{"formula": "monoclinic C4H6N11NaO2", "sg": "C2/c", "case": "conduction-band electrons", "xc": "r²SCAN + spin-orbit coupling", "absolute Seebeck coefficient S(T = 900 K) at doping level N = 1e+18 cm⁻³ [uV/K]": -777, "absolute Seebeck coefficient S(T = 900 K) at doping level N = 1e+19 cm⁻³ [uV/K]": -579, "absolute Seebeck coefficient S(T = 900 K) at doping level N = 1e+20 cm⁻³ [uV/K]": -380, "absolute Seebeck coefficient S(T = 900 K) at doping level N = 1e+21 cm⁻³ [uV/K]": -178}
{"formula": "monoclinic CaBi2O4", "sg": "C2/m", "case": "conduction-band electrons", "xc": "r²SCAN + spin-orbit coupling", "absolute Seebeck coefficient S(T = 900 K) at doping level N = 1e+18 cm⁻³ [uV/K]": -574, "absolute Seebeck coefficient S(T = 900 K) at doping level N = 1e+19 cm⁻³ [uV/K]": -377, "absolute Seebeck coefficient S(T = 900 K) at doping level N = 1e+20 cm⁻³ [uV/K]": -189}
{"formula": "hexagonal La3CuSnS7", "sg": "P6_3", "case": "p-type carriers", "xc": "r²SCAN + spin-orbit coupling", "absolute Seebeck coefficient S(T = 900 K) at doping level N = 1e+18 cm⁻³ [uV/K]": 734, "absolute Seebeck coefficient S(T = 900 K) at doping level N = 1e+19 cm⁻³ [uV/K]": 535, "absolute Seebeck coefficient S(T = 900 K) at doping level N = 1e+20 cm⁻³ [uV/K]": 337, "absolute Seebeck coefficient S(T = 900 K) at doping level N = 1e+21 cm⁻³ [uV/K]": 142}
{"formula": "monoclinic La2GaN3", "sg": "C2/c", "case": "p-type carriers", "xc": "r²SCAN + spin-orbit coupling", "absolute Seebeck coefficient S(T = 900 K) at doping level N = 1e+18 cm⁻³ [uV/K]": 766, "absolute Seebeck coefficient S(T = 900 K) at doping level N = 1e+19 cm⁻³ [uV/K]": 568, "absolute Seebeck coefficient S(T = 900 K) at doping level N = 1e+20 cm⁻³ [uV/K]": 371, "absolute Seebeck coefficient S(T = 900 K) at doping level N = 1e+21 cm⁻³ [uV/K]": 182}
{"formula": "rhombohedral Tl2PbMo2O8", "sg": "R-3m", "case": "p-type carriers", "xc": "r²SCAN + spin-orbit coupling", "absolute Seebeck coefficient S(T = 900 K) at doping level N = 1e+18 cm⁻³ [uV/K]": 818, "absolute Seebeck coefficient S(T = 900 K) at doping level N = 1e+19 cm⁻³ [uV/K]": 620, "absolute Seebeck coefficient S(T = 900 K) at doping level N = 1e+20 cm⁻³ [uV/K]": 422, "absolute Seebeck coefficient S(T = 900 K) at doping level N = 1e+21 cm⁻³ [uV/K]": 222}
{"formula": "monoclinic Ba2ZnSi2O7", "sg": "C2/c", "case": "conduction-band electrons", "xc": "HSE06 + spin-orbit coupling", "absolute Seebeck coefficient S(T = 900 K) at doping level N = 1e+18 cm⁻³ [uV/K]": -527, "absolute Seebeck coefficient S(T = 900 K) at doping level N = 1e+19 cm⁻³ [uV/K]": -330, "absolute Seebeck coefficient S(T = 900 K) at doping level N = 1e+20 cm⁻³ [uV/K]": -150}
{"formula": "double perovskite barium holmium niobate", "case": "conduction-band electrons", "xc": "hybrid DFT (HSE06)", "absolute Seebeck coefficient S(T = 900 K) at doping level N = 1e+18 cm⁻³ [uV/K]": -767, "absolute Seebeck coefficient S(T = 900 K) at doping level N = 1e+19 cm⁻³ [uV/K]": -569, "absolute Seebeck coefficient S(T = 900 K) at doping level N = 1e+20 cm⁻³ [uV/K]": -370, "absolute Seebeck coefficient S(T = 900 K) at doping level N = 1e+21 cm⁻³ [uV/K]": -175}
{"formula": "monoclinic Ga2S3", "sg": "Cc", "case": "electrons", "xc": "r²SCAN + spin-orbit coupling", "absolute Seebeck coefficient S(T = 900 K) at doping level N = 1e+18 cm⁻³ [uV/K]": -508, "absolute Seebeck coefficient S(T = 900 K) at doping level N = 1e+19 cm⁻³ [uV/K]": -315, "absolute Seebeck coefficient S(T = 900 K) at doping level N = 1e+20 cm⁻³ [uV/K]": -163, "absolute Seebeck coefficient S(T = 900 K) at doping level N = 1e+21 cm⁻³ [uV/K]": -118}
{"formula": "orthorhombic Cu2HgSnSe4", "sg": "Pmn2_1", "case": "conduction-band electrons", "xc": "r²SCAN + spin-orbit coupling", "remark": "The undoped crystal's own electrons and holes change the coefficient by 10 μV/K or more up to 10¹⁸ per cm³ at 300 K, up to 10¹⁹ at 600 K and up to 10¹⁹ at 900 K, and the second set's often at heavier doping and lower temperature too. Those values hang on the gap, and on giving electrons and holes the same relaxation time. r2SCAN can close a real gap", "absolute Seebeck coefficient S(T = 900 K) at doping level N = 1e+18 cm⁻³ [uV/K]": -67, "absolute Seebeck coefficient S(T = 900 K) at doping level N = 1e+19 cm⁻³ [uV/K]": -79, "absolute Seebeck coefficient S(T = 900 K) at doping level N = 1e+20 cm⁻³ [uV/K]": -101}
{"formula": "rhombohedral Ag4SnP10", "sg": "R3m", "case": "p-type carriers", "xc": "r²SCAN + spin-orbit coupling", "remark": "The undoped crystal's own electrons and holes change the coefficient by 10 μV/K or more up to 10²⁰ per cm³ at 300 K, up to 10²⁰ at 600 K and up to 10²⁰ at 900 K, and the second set's often at heavier doping and lower temperature too. Those values, of which some even have their sign reversed, hang on the overlap, and on giving electrons and holes the same relaxation time. r2SCAN can close a real gap. HSE06 gives these bands no gap", "absolute Seebeck coefficient S(T = 900 K) at doping level N = 1e+18 cm⁻³ [uV/K]": -11, "absolute Seebeck coefficient S(T = 900 K) at doping level N = 1e+19 cm⁻³ [uV/K]": -6, "absolute Seebeck coefficient S(T = 900 K) at doping level N = 1e+20 cm⁻³ [uV/K]": 33, "absolute Seebeck coefficient S(T = 900 K) at doping level N = 1e+21 cm⁻³ [uV/K]": 73}
{"formula": "monoclinic BaMgSiS4", "sg": "P2_1/m", "case": "conduction-band electrons", "xc": "HSE06 + spin-orbit coupling", "absolute Seebeck coefficient S(T = 900 K) at doping level N = 1e+18 cm⁻³ [uV/K]": -746, "absolute Seebeck coefficient S(T = 900 K) at doping level N = 1e+19 cm⁻³ [uV/K]": -548, "absolute Seebeck coefficient S(T = 900 K) at doping level N = 1e+20 cm⁻³ [uV/K]": -350, "absolute Seebeck coefficient S(T = 900 K) at doping level N = 1e+21 cm⁻³ [uV/K]": -159}
{"formula": "SmF3", "sg": "Pnma", "case": "electrons", "xc": "hybrid DFT (HSE06)", "absolute Seebeck coefficient S(T = 900 K) at doping level N = 1e+18 cm⁻³ [uV/K]": -801, "absolute Seebeck coefficient S(T = 900 K) at doping level N = 1e+19 cm⁻³ [uV/K]": -603, "absolute Seebeck coefficient S(T = 900 K) at doping level N = 1e+20 cm⁻³ [uV/K]": -405, "absolute Seebeck coefficient S(T = 900 K) at doping level N = 1e+21 cm⁻³ [uV/K]": -211}
{"formula": "Li4SeO5", "sg": "C2/c", "case": "holes", "xc": "r²SCAN + spin-orbit coupling", "absolute Seebeck coefficient S(T = 900 K) at doping level N = 1e+18 cm⁻³ [uV/K]": 824, "absolute Seebeck coefficient S(T = 900 K) at doping level N = 1e+19 cm⁻³ [uV/K]": 626, "absolute Seebeck coefficient S(T = 900 K) at doping level N = 1e+20 cm⁻³ [uV/K]": 428, "absolute Seebeck coefficient S(T = 900 K) at doping level N = 1e+21 cm⁻³ [uV/K]": 232}
{"formula": "monoclinic Ag2CdSiSe2S2", "sg": "C2", "case": "p-type carriers", "xc": "r²SCAN + spin-orbit coupling", "remark": "The undoped crystal's own electrons and holes change the coefficient by 10 μV/K or more up to 10¹⁸ per cm³ at 900 K, and the second set's often at heavier doping and lower temperature too. Those values hang on the gap, and on giving electrons and holes the same relaxation time. r2SCAN usually makes a gap too narrow. HSE06 gives these bands a gap of 1.70 eV", "absolute Seebeck coefficient S(T = 900 K) at doping level N = 1e+18 cm⁻³ [uV/K]": 678, "absolute Seebeck coefficient S(T = 900 K) at doping level N = 1e+19 cm⁻³ [uV/K]": 528, "absolute Seebeck coefficient S(T = 900 K) at doping level N = 1e+20 cm⁻³ [uV/K]": 332, "absolute Seebeck coefficient S(T = 900 K) at doping level N = 1e+21 cm⁻³ [uV/K]": 155}
{"formula": "orthorhombic Ca2MgMoN4", "sg": "Pmn2_1", "case": "conduction-band electrons", "xc": "HSE06 + spin-orbit coupling", "absolute Seebeck coefficient S(T = 900 K) at doping level N = 1e+18 cm⁻³ [uV/K]": -769, "absolute Seebeck coefficient S(T = 900 K) at doping level N = 1e+19 cm⁻³ [uV/K]": -571, "absolute Seebeck coefficient S(T = 900 K) at doping level N = 1e+20 cm⁻³ [uV/K]": -373, "absolute Seebeck coefficient S(T = 900 K) at doping level N = 1e+21 cm⁻³ [uV/K]": -179}
{"formula": "CdSnSbP", "sg": "I212121", "case": "electrons", "xc": "r²SCAN + spin-orbit coupling", "remark": "The undoped crystal's own electrons and holes change the coefficient by 10 μV/K or more up to 10¹⁸ per cm³ at 600 K and up to 10¹⁹ at 900 K, and the second set's often at heavier doping and lower temperature too. Those values hang on the gap, and on giving electrons and holes the same relaxation time. r2SCAN usually makes a gap too narrow. HSE06 gives these bands a gap of 0.28 eV", "absolute Seebeck coefficient S(T = 900 K) at doping level N = 1e+18 cm⁻³ [uV/K]": -82, "absolute Seebeck coefficient S(T = 900 K) at doping level N = 1e+19 cm⁻³ [uV/K]": -138, "absolute Seebeck coefficient S(T = 900 K) at doping level N = 1e+20 cm⁻³ [uV/K]": -131}